Simulation summary

Task: estimate the r2SCAN+D4 result for GeSe [Pnma] (no spin).
Answer: E_form -0.19 eV/atom

Task: estimate the r²SCAN result for Ag3IF3 [C2/m].
Answer: unscreened Drude ħω_p 2.11 eV, minimum Drude plasma frequency over polarization directions 0.29 eV, lowest plasmon excitation energy 2.27 eV, optical transparency window width ΔE above the plasmon 1.10 eV, solar absorptance αs (opaque) 70 % and visible light transmittance of a 10 nm film 84 %

Q: What does r2SCAN+rVV10 with HSE06 band edges give for N on Se's site in BaLaAuSeS2 [Cmcm]?
A: The (−1/0) acceptor level above the valence band is 0.65 eV and the (−1/0) acceptor level below the conduction band is 1.78 eV.

Q: What does PBE0 give for Hf on In's site next to a vacancy of In in InGaZnO4 [P2/m] (an ordered alloy) (remark: Hf_In–v_In can rearrange into a lower defect)?
A: The (−2/−1) double acceptor level above the valence band is 1.63 eV.